formula & symmetry & theory & relative energy E_rel (reference: R-3 structure) [meV per atom] \\
\hline
CaMnF6 & P312 & RPA@r²SCAN & 3.96 \\